Simulation summary

When Fe9B in P6_3/mmc is calculated with r²SCAN, the magnetic moment is 22.35 μB per formula unit.

We ran HSE06 on beta-Mn2V2O7 in C2/m and found that its magnetic moment is 0.00 μB per formula unit.

When Ba4P2O in Cmce is calculated with r²SCAN, the magnetic moment is 0.00 μB per formula unit.

When CuAuHg in F-43m is calculated with r²SCAN+rVV10, the magnetic moment is 0.00 μB per formula unit.

When Cu3TiCl2F6 in C2/m is calculated with r²SCAN+U, the magnetic moment is 1.00 μB per formula unit.

When Heusler NbCo2Al in Fm-3m is calculated with BEEF-vdW, the magnetic moment is 2.0 μB per formula unit.

We ran PBEsol+SOC on NdAl2Ge2 in P-3m1 (remark: other calculations of this phase find no net moment) and found that its magnetic moment is 3.59 μB per formula unit.

We ran r²SCAN on V6GaAl in Amm2 and found that its magnetic moment is 0.00 μB per formula unit.